We ran r2SCAN meta-GGA on orthorhombic WNiGa (Cmmm) and found that its unit cell volume (12 atoms) is 162.4 Å³.
When orthorhombic KInBr₂ (Cmcm) is calculated with optB86b-vdW, the unit cell volume is 539.2 Å³ and the number of formula units Z is 4.